compound  symmetry  case  theory  calculated bandgap of the PV cell absorber [eV]
SbI2Cl  P-1, No. 2  light: 405, lifetime: 1, gap: HSE06, bands: semilocal  HSE06, with r²SCAN's spin-orbit correction  2.62